Calculated properties

We ran r2SCAN shifted to the HSE06 gap on AmBO3 in Pnma and found that its direct absorption edge (α = 1 μm⁻¹) is 3.46 eV, its theoretical onset energy in excess of the band gap Eg is 0.05 eV, its direct absorption edge (α = 10 μm⁻¹) is 3.49 eV, its linear absorption coefficient (direct transitions, 589 nm) is 0.00 per μm and its ideal solar conversion efficiency of a 0.5 micron thick PV cell without phonon-assisted absorption is 1.4 %.

We ran HSE on Rb2GeTeO6 in R3 and found that its theoretical minimum direct band gap is 4.76 eV, its theoretical band gap including spin-orbit coupling is 4.58 eV and its theoretical spin-orbit-corrected direct band-gap energy is 4.75 eV.

We ran r2SCAN+U on RhMnO4 in #109 and found that its Mn 3d contribution to N(EF) in states per eV per Mn atom is 0.045, its Rh 4d contribution to N(EF) in states per eV per Rh atom is 0.28 and its O 2p contribution to N(EF) in states per eV per O atom is 0.090.

When Pd9Ta2Hf in #139 is calculated with r²SCAN, the size of the Ta NMR quadrupolar coupling CQ is 705 MHz and the highest Ta NQR frequency is 151 MHz.

We ran r²SCAN on ZnTiHf2 in #123 and found that its Hf 5d contribution to N(EF) in states per eV per Hf atom is 0.84, its Ti 3d contribution to N(EF) in states per eV per Ti atom is 0.99 and its Zn 3d contribution to N(EF) in states per eV per Zn atom is 0.015.

We ran r²SCAN on GaCuHf in #187 and found that its real permittivity ε′ at 633 nm is -1.6 and its imaginary part of the dielectric function at 633 nm is 19.

When Ba3In2P4 in C2/c is calculated with r2SCAN + SOC, the intrinsic conductivity per unit relaxation time (σ/τ) at T = 900 K is 0.00076 ×10¹⁸ per Ω m s.

We ran r2SCAN+rVV10 on TiH2Te2 in #12 and found that its average interband contribution to Im(ε) in the 800–2500 nm range is 13.

When Rb2LaYTe4 in P2/m is calculated with r2SCAN shifted to the HSE06 gap + SOC, the refractive index in the long-wavelength limit is 2.44, the electronic dielectric constant is 5.95, the refractive index at 589 nm is 2.76, the long-wavelength Δn is 0.154, the birefringence at 589 nm is 0.293 and the direct absorption edge (α = 1 μm⁻¹) is 2.48 eV.

We ran r2SCAN+rVV10 on YRbCl4 in #15 and found that its theoretical band gap is 5.02 eV.

We ran r²SCAN on Al4Pd6Co4Sc5Sb in #82 and found that its cell volume per atom is 15.5 Å³/atom.

We ran HSE on HgTl2I2F2 in #12 and found that its theoretical band gap is 2.48 eV.

We ran r2SCAN + SOC on ZnCo4Sc in #216 and found that its spin magnetization is 0.88 T.

When SnNi2Pr2 in #71 is calculated with r²SCAN, the electron-phonon coupling parameter λep is 0.48, the percentage of the electron-phonon coupling constant λ from the three lowest branches is 46 %, the superconducting transition temperature neglecting 4f magnetic moments is 0.53 K, the superconducting transition temperature from an anisotropic calculation without 4f moments is 0.69 K, the McMillan superconducting critical temperature in the absence of 4f moments is 0.62 K and the superconducting Tc^AD with 4f magnetism ignored is 0.63 K.

We ran r2SCAN+rVV10 on BiHgAs in #63 and found that its imaginary part of the interband dielectric function at 0.5 eV is 81, its imaginary part of the interband dielectric function at 0.75 eV is 122, its imaginary part of the interband dielectric function at 1 eV is 101, its imaginary part of the interband dielectric function at 1.25 eV is 51, its imaginary part of the interband dielectric function at 1.5 eV is 55 and its imaginary part of the interband dielectric function at 2 eV is 23.

We ran HSE06 + SOC on CB electrons in rhombohedral Bi2Te3 in #166 and found that its absolute Seebeck coefficient S(T = 900 K) at doping level N = 1e+19 cm⁻³ is -22 uV/K and its absolute Seebeck coefficient S(T = 900 K) at doping level N = 1e+20 cm⁻³ is -102 uV/K.

We ran r²SCAN on HgK2O2 in #139 and found that its size of the O NMR quadrupolar coupling CQ is 8.83 MHz and its highest O NQR frequency is 2.65 MHz.

We ran r2SCAN+rVV10 on TlCsB2Cl8 in #148 and found that its cell volume per atom is 27.3 Å³/atom.

We ran r²SCAN on a Co7Y2B3(10-13) slab in #191 and found that its surface energy γ is 2.30 J/m².

We ran PBEsol+U+SOC on PdEuGe3 in #107 (keeping the EuNiGe3 lattice) and found that its electronic DOS in a window of about ±0.2 eV centered on the Fermi energy is 0.314 states/eV per atom, its maximum spin magnetic moment on a single atom is 6.667 μ_B and its largest magnitude of the atomic orbital moment μL is 0.057 μ_B.

When the InxAl1−xP (x = 0.4375)/In0.25Ga0.75As0.6875P0.3125 heterojunction (substrate: GaAs(110)) is calculated with HSE06 + SOC, the conduction band discontinuity ΔEc (positive if higher in the second layer) is -0.155 eV, the valence band discontinuity ΔEv (positive if higher in the first layer) is -0.719 eV, the theoretical energy gap of the first layer is 2.196 eV and the theoretical energy gap of the second layer is 1.323 eV.

When Na6Po2O in P-3m1 is calculated with r²SCAN, the electric field gradient (EFG) Vzz at oxygen nuclei is 2.97 ×10²¹ V/m², the O-site field-gradient asymmetry parameter is 0.00, the size of the O NMR quadrupolar coupling CQ is 1.84 MHz and the highest O NQR frequency is 0.551 MHz.

When Cu4Pt5Mo in #123 (+1% isotropic strain within the (001) plane) is calculated with r²SCAN, the strain along the (001) plane normal is -1.520 %.

When the interface between RhTe2 and Si(100) is calculated with r²SCAN, the specific interface energy γi is 0.62 J/m².